First-principles data

Ti<sub>5</sub>Si<sub>2</sub>O in Cmcm by r2SCAN -> total magnetic moment per formula unit 0.00 μ_B
CsCrCl<sub>3</sub> in Pm-3m by r2SCAN -> total magnetic moment per formula unit 4.0 μ_B